First-principles data

## Sn3Pb3Se5Te (space group P3m1, no. 156)
MACE-MPA-0 (machine-learned potential) results
K_0: 42 GPa

## Sb3SeS3 (space group P-1, no. 2)
r2SCAN+rVV10 results
K_0: 17 GPa

## quadruple perovskite NdCu3Fe4O12
r2SCAN+U results
K_0: 209 GPa

## Ag2SnTe2Se (space group Cmc21, no. 36)
DFT-r2SCAN results
K_0: 42 GPa

## CdGaPS (space group R3m)
DFT-r2SCAN results
K_0: 72 GPa

## TaNb5Rh2 (space group P-4m2)
DFT-r2SCAN results
K_0: 218 GPa

## C14H12CoN4O2 (space group C2/c)
r2SCAN+rVV10 results
K_0: 15 GPa

## Ti4Mo3 (space group Cm, no. 8)
DFT-r2SCAN results
K_0: 161 GPa